DFT results

With r²SCAN, we obtain for Ni₄AgZn₅ (P4/mmm) a single-crystal elastic constant C11 of 228 GPa, a single-crystal elastic constant C12 of 89.5 GPa, a single-crystal elastic constant C13 of 137 GPa, a single-crystal elastic constant C33 of 165 GPa, a single-crystal elastic constant C44 of 84.2 GPa and a single-crystal elastic constant C66 of 66.0 GPa.